Calculations on NbTaMg4N6 (Cm) with PBEsol yield a volume of the conventional unit cell of 313.8 Å³ and a number of formula units Z of 2.
With r²SCAN+rVV10, we obtain for MgHg2ZnTe4 (I-42m) a unit-cell volume of 522.2 Å³ and a number of formula units Z of 2.
Calculations on ordered NiGa0.5Al0.5 (P4/mmm) with PBEsol yield a cell volume of 47.12 Å³ and a number of atoms in the cell of 4.
With PET-OMAD-S (machine-learned potential), we obtain for Al2Ga2N3Sb (Pm) a cell volume of 122.8 Å³ and a number of formula units Z of 1.
With MACE-MPA-0 (machine-learned potential), we obtain for Pt7Si4 (P-6m2) a conventional cell volume (11 atoms) of 175.9 Å³.
Calculations on Al2Pd3La (P6/mmm) with r2SCAN yield a conventional cell volume of 109.7 Å³ and a number of formula units Z of 1.
With HISS, we obtain for Ga2Rh4CrMg (P4/mmm) a unit cell volume (8 atoms) of 108.5 Å³ and a volume per atom of 13.57 Å³.
Calculations on GaPt11Ge24 (P2/m) with r2SCAN yield a volume of the conventional unit cell (Z = 1) of 645.1 Å³.
Calculations on ordered Mg0.2Hg0.8S0.8Te0.2 (I-4m2) with r2SCAN yield a volume of the conventional unit cell (20 atoms) of 541.5 Å³ and a volume per atom of 27.07 Å³.
Calculations on Sc5NSe5 (C2/m) with PBEsol yield a unit cell volume (Z = 2) of 430.5 Å³.
Calculations on rock-salt ScAs (Fm-3m) with r2SCAN yield a conventional cell volume of 164.1 Å³, a number of formula units Z of 4 and a volume per atom of 20.51 Å³.
With MACE-MPA-0+D3(BJ) (machine-learned potential), we obtain for SiO2 (Ima2) a cell volume (Z = 8) of 429.7 Å³.
With SevenNet-l3i5 (machine-learned potential), we obtain for V3HfN2 (Amm2) a cell volume (12 atoms) of 141.3 Å³.
With r2SCAN, we obtain for Zn2MoO5 (P21/c) a conventional cell volume of 408.0 Å³ and a number of atoms in the cell of 32.
Calculations on ThOS (P4/nmm) with PBEsol yield a volume of the conventional unit cell (Z = 2) of 103.7 Å³ and a volume per atom of 17.29 Å³.
Calculations on SnMgCuNaSe4 (I-4) with HSE06 yield a volume of the conventional unit cell of 431.5 Å³ and a number of formula units Z of 2.
Calculations on Y2Cu2O3HSeS (R-3m) with r²SCAN+D4 yield a cell volume V (hexagonal axes, 60 atoms) of 885.6 Å³.
Calculations on CuSr2O2F2 (I4/mmm) with HSE06 yield a unit cell volume of 201.7 Å³, a number of formula units Z of 2 and a volume per atom of 14.41 Å³.
With PBEsol, we obtain for Mg6SeS2Te3 (P31m) a unit cell volume of 338.1 Å³ and a number of formula units Z of 1.
With MACE-MPA-0 (machine-learned potential), we obtain for Al2YTiO6 (P4/mmm) a volume of the conventional unit cell of 99.38 Å³, a number of formula units Z of 1 and a volume per atom of 9.938 Å³.
With r2SCAN, we obtain for CoTi2Te4 (P2/c) a unit cell volume (14 atoms) of 332.5 Å³.
With r2SCAN, we obtain for Sc3La2 (R-3m) a unit cell volume (hexagonal axes) of 433.7 Å³ and a number of formula units Z of 3.
With LDA, we obtain for InSr2SbO6 (P4/mmm) a unit cell volume (10 atoms) of 131.5 Å³.
Calculations on Sr3BaAsSbBr2 (Pm) with PET-MAD-S 1.6 (machine-learned potential) yield a cell volume (8 atoms) of 291.9 Å³.